## MnIr₂Al₄ (I4/mmm), spin polarization neglected
r²SCAN results
ΔHf: -0.58 eV atom⁻¹